Calculated properties

a-Sn0.62Zn0.24Hf0.14O1.76
functional: r2SCAN+rVV10
remark: a learned potential made the glass
density ρ: 6.86 g/cc